First-principles data

Within HSE06, tetragonal Al2SiS (space group I-42d, no. 122) is found to have a unit cell volume of 346.2 Å³ and a number of formula units Z of 4.

monoclinic Nd2Ti2O7 (space group P21, no. 4) was studied in PBEsol, where its volume of the conventional unit cell equals 537.2 Å³, its number of formula units Z equals 4 and its volume per atom equals 12.21 Å³.

Within r²SCAN+U, CdV7F16 (space group Immm) is found to have a volume of the unit cell (48 atoms) of 616.3 Å³.

Within r2SCAN, monoclinic SrPbCu4O6 (space group C2/m, no. 12) is found to have a cell volume V (Z = 2) of 323.3 Å³.

Within r2SCAN, Y6ScInN8 (space group C2/m) is found to have a unit cell volume of 448.4 Å³ and a number of formula units Z of 2.

Within HSEsol, monoclinic Na2PtS3 (space group C2/m, no. 12) is found to have a cell volume V (24 atoms) of 448.6 Å³ and a volume per atom of 18.69 Å³.

Within PBEsol, quartz (SiO2) (space group P3121, no. 152) is found to have a conventional cell volume of 116.2 Å³ and a number of atoms in the cell of 9.

Within EAM (force field), monoclinic Ti3CuAl2 (space group P2/m, no. 10) is found to have a volume of the unit cell (Z = 2) of 197.6 Å³.